crystal  symmetry  case  measured  theory  remark  result
CdNi2F9  P3  -  -  r²SCAN+U  -  mass density 4.58 g/cm^3
SiSn  R-3m  -  -  GFN1-xTB (tight binding)  -  C44 21.05 GPa
hexagonal ThRuAl  P-62m  -  -  r²SCAN  -  net magnetic moment μ 0.00 μB per atom
Y6AlGaC2  Fm-3m  neutral Ga-on-Y antisite, 30-atom cell  -  PBEsol  -  calculated ε(lowest unoccupied) − ε(highest occupied) 0.000 eV
orthorhombic SrZrSe₃  Pnma  -  -  r²SCAN  -  mass density 5.26 g/cm^3; energy relative to competing phases 12 meV atom⁻¹; atomization energy per atom 4.90 eV atom⁻¹
tetragonal KIr₂As₂  I4/mmm  -  -  PBEsol  -  logarithmic average phonon frequency ω_log 12.5 meV; electron–phonon coupling constant times mean square phonon energy 80 meV²
LiFeAlH6  F-43m  -  -  r²SCAN  -  net magnetic moment μ 0.00 μB per atom
cubic LiFeO₂  Fd-3m  -  LiFeO2 (cubic, Fm-3m): density = 4.368 g/cm³ (single crystal)  r²SCAN+U  -  mass density 4.31 g/cm^3; energy relative to competing phases 28 meV atom⁻¹
antifluorite Mg₂Sn  -  (001) in-plane biaxial strain of +1.5%  -  r²SCAN  -  lowest optical-branch frequency at the BZ center (negative for an imaginary mode) 185.6 cm-1
cubic Sr₂CrVO₆  Fm-3m  -  -  r²SCAN+U  -  largest local moment 2.26 Bohr magnetons; saturation magnetic polarisation Js 0.00 T; energy of the lowest non-ferromagnetic order relative to the ferromagnetic state -56 meV per magnetic atom
monoclinic HgGaF₄  P2/m  -  -  r²SCAN  without LO-TO splitting  highest phonon wavenumber at q = 0 (without LO–TO splitting) 635 cm-1
SiGe5N8  Pm  +2.4% biaxial strain in the (001) plane, other dimensions held  -  PBEsol  -  calculated VBM–CBM gap 1.83 eV
monoclinic AlNbO₄  -  -  -  r²SCAN+D4  -  ΔEf -3.13 eV atom⁻¹
orthorhombic Gd₃Os  Pnma  -  -  r²SCAN  -  volume 27.4 Å^3/atom
monoclinic Cs₂Ti₂Sb₂O  C2/m  -  -  r²SCAN  -  mass density 4.54 g/cm^3; energy relative to competing phases 72 meV atom⁻¹; atomization energy per atom 3.82 eV atom⁻¹; N(EF) 0.50 per eV per atom
hexagonal Li₂Th(CN₂)₃  P6₃22  -  -  r²SCAN  -  mass density 3.92 g/cm^3; atomization energy per atom 5.79 eV atom⁻¹